DFT results

formula; space group; theory; result
Ag5(PO4)F2; Amm2; DFT (r2SCAN); "slope of Eg versus pressure 13.8 meV/GPa; computed dE_g/d ln V -0.98 eV; computed direct-gap volume deformation potential aV 0.53 eV; bulk modulus 71.1 GPa"
NiCoCr4S8; F-43m; DFT (r2SCAN); "slope of Eg versus pressure -40.6 meV/GPa; computed dE_g/d ln V 3.67 eV; computed direct-gap volume deformation potential aV 1.99 eV; normalized volume derivative of the magnetic moment, (V/M)(dM/dV) 0.55; bulk modulus 90.3 GPa"
YSiBO5; P3_1; DFT (r2SCAN); "slope of Eg versus pressure 26.0 meV/GPa; computed dE_g/d ln V -4.41 eV; computed direct-gap volume deformation potential aV -4.09 eV; bulk modulus 170 GPa"
AgBi3Te5; C2/m; r2SCAN+rVV10; "slope of Eg versus pressure -3.5 meV/GPa; computed dE_g/d ln V 0.13 eV; computed direct-gap volume deformation potential aV 0.19 eV; bulk modulus 36.5 GPa"
Ca2ZnIrO6; C2/m; DFT (r2SCAN); "slope of Eg versus pressure -7.4 meV/GPa; computed dE_g/d ln V 1.10 eV; computed direct-gap volume deformation potential aV 0.84 eV; normalized volume derivative of the magnetic moment, (V/M)(dM/dV) 0.15; bulk modulus 150 GPa"
Ba2Ca2BiAsO; I4mm; r2SCAN+rVV10; "slope of Eg versus pressure -59.3 meV/GPa; computed dE_g/d ln V 2.69 eV; computed direct-gap volume deformation potential aV 2.69 eV; bulk modulus 45.3 GPa"
ZrV4S8; P6_3/mmc; DFT (r2SCAN); "slope of Eg versus pressure -17.2 meV/GPa; computed dE_g/d ln V 1.16 eV; computed direct-gap volume deformation potential aV 0.94 eV; normalized volume derivative of the magnetic moment, (V/M)(dM/dV) 6.08; bulk modulus 67.4 GPa"
SrBiCr2O6; P1; r2SCAN+U; "slope of Eg versus pressure -21.0 meV/GPa; computed dE_g/d ln V 2.97 eV; computed direct-gap volume deformation potential aV 1.92 eV; normalized volume derivative of the magnetic moment, (V/M)(dM/dV) 0.33; bulk modulus 141 GPa"
Ni2Se3O8; C2/c; r2SCAN+U; "slope of Eg versus pressure 3.3 meV/GPa; computed dE_g/d ln V -0.16 eV; computed direct-gap volume deformation potential aV -0.16 eV; normalized volume derivative of the magnetic moment, (V/M)(dM/dV) 0.02; bulk modulus 48.7 GPa"
anti-Ruddlesden–Popper Ba4As2O; I4/mmm; r2SCAN+rVV10; "slope of Eg versus pressure -36.2 meV/GPa; computed dE_g/d ln V 1.60 eV; computed direct-gap volume deformation potential aV 1.60 eV; bulk modulus 44.2 GPa"
Cu2HfSe2S; C2/m; DFT (r2SCAN); "slope of Eg versus pressure -29.1 meV/GPa; computed dE_g/d ln V 1.53 eV; computed direct-gap volume deformation potential aV 0.72 eV; bulk modulus 52.5 GPa"
LaPdSb; F-43m; r2SCAN+rVV10; "slope of Eg versus pressure 2.0 meV/GPa; computed dE_g/d ln V -0.18 eV; computed direct-gap volume deformation potential aV -0.55 eV; bulk modulus 86.4 GPa"